Calculated properties

Crystal; Symmetry; Method; Remark; Result
tetragonal MgLi2SiS4; #121; PET-OMat-S (machine-learned potential); -; "conventional cell volume (16 atoms) 325.1 Å³; volume per atom 20.32 Å³"
wurtzite GaAs; P63mc; RPBE; -; volume of the conventional unit cell (Z = 2) 100.6 Å³
tetragonal MgHg4Te5; #119; DFT (r2SCAN); -; "conventional cell volume 702.8 Å³; number of formula units Z 2"
monoclinic Li4MgCr2H12; #12; DFT (r2SCAN); -; "unit cell volume 337.8 Å³; number of atoms in the cell 38"
In2NSb; P3m1; PW91; -; unit cell volume (4 atoms) 101.9 Å³
tetragonal Pd4Pt4Au; #139; DFT (r2SCAN); -; cell volume (Z = 2) 276.7 Å³
monoclinic Ag3POSe3; #8; MACE-MPA-0 (machine-learned potential); -; volume of the unit cell (16 atoms) 380.2 Å³
cubic BaTaO3; #221; r2SCAN+rVV10; -; volume of the unit cell (5 atoms) 68.21 Å³
cubic HgAl2S4; #227; DFT (r2SCAN); -; unit cell volume (Z = 8) 1099 Å³
monoclinic Sr2YCoO5; #4; r2SCAN+U; -; "conventional cell volume 239.8 Å³; number of atoms in the cell 18"
rhombohedral Ba4MgTe5; #166; PET-OMAD-S (machine-learned potential); -; "unit cell volume (hexagonal axes, 30 atoms) 1146 Å³; volume per atom 38.20 Å³"
orthorhombic Sn2ZnO3; #35; DFT (r2SCAN); -; "volume of the unit cell (24 atoms) 423.7 Å³; volume per atom 17.65 Å³"
CeCu2Si2; I4/mmm; optB88-vdW; -; "unit cell volume 165.6 Å³; number of atoms in the cell 10"
orthorhombic sodium ferrate; #63; r2SCAN+U; -; "cell volume V 374.6 Å³; number of atoms in the cell 28"
TiIr2Ga; Fm-3m; MS-B86bl; -; "unit-cell volume 230.2 Å³; number of formula units Z 4"
hexagonal niobium dioxide; #194; PBE+D3(BJ); -; "unit cell volume (Z = 2) 74.05 Å³; volume per atom 12.34 Å³"
monoclinic CaAgGa4; #12; r2SCAN+D3(BJ)-ATM; -; "unit cell volume 465.8 Å³; number of atoms in the cell 24; volume per atom 19.41 Å³"
tetragonal Ba4Sc2TaSnO12; #139; hybrid DFT (HSE06); -; cell volume V (40 atoms) 564.2 Å³
cubic Pa3Sb4; #220; DFT-PBEsol; -; "unit cell volume (28 atoms) 734.7 Å³; volume per atom 26.24 Å³"
monoclinic RhSbS3; #11; rVV10; -; unit-cell volume (10 atoms) 214.6 Å³
wolframite indium tantalate; -; hybrid DFT (HSE06); -; "volume of the unit cell (12 atoms) 144.7 Å³; volume per atom 12.06 Å³"
orthorhombic CrMo2Fe6Si3; #71; SevenNet-0 (machine-learned potential); doubtful: it relaxed to a cell whose proportions differ from the given one's by over 8%; "volume of the conventional unit cell 276.3 Å³; number of formula units Z 2"
monoclinic Zn2GaAl3O8; #8; SevenNet-l3i5 (machine-learned potential); -; "unit cell volume 290.0 Å³; number of atoms in the cell 28"
monoclinic lithium peroxide; #12; SevenNet-0+D3(BJ) (machine-learned potential); -; unit cell volume (8 atoms) 71.89 Å³